Calculations on HoPO4 (space group I41/amd) with RPBE (remark: 4f levels left out) yield a theoretical minimum vertical gap between the valence and conduction bands of 5.85 eV.

Calculations on MnPaTeS2 (space group P21/m) with HSE yield a theoretical minimum vertical gap between the valence and conduction bands of 0.86 eV.

Calculations on Bi6TeO12 (space group R-3, no. 148) with r2SCAN+rVV10 yield an E_f of -1.34 eV atom⁻¹.

With r²SCAN, we obtain for La3Rh4Al7 (space group C2/m) an interband imaginary permittivity ε″ at 0.5 eV of 68, an interband imaginary permittivity ε″ at 0.75 eV of 57, an interband imaginary permittivity ε″ at 1 eV of 43, an interband imaginary permittivity ε″ at 1.25 eV of 36, an interband imaginary permittivity ε″ at 1.5 eV of 31 and an interband imaginary permittivity ε″ at 2 eV of 21.

Calculations on Nb2WMo (space group F-43m) with r²SCAN yield a mean atomic volume of 16.7 Å³ per atom.

With LDA, we obtain for CaSrBaSeO6 (space group F-43m, no. 216) a mean atomic volume of 12.8 Å³ per atom.

With r2SCAN+rVV10, we obtain for TlLiSe2 (space group I-42d, no. 122) a mean Bader charge on lithium atoms of 0.88 e, a mean Bader charge on thallium atoms of 0.77 e and a mean Bader charge on selenium atoms of -0.82 e.

Calculations on NpThNa2N4 (space group P2/m, no. 10) with r²SCAN yield a cohesive energy of 5.09 eV atom⁻¹, a ρ of 7.60 g/cc and a DFT+SOC formation energy of -1.170 eV atom⁻¹.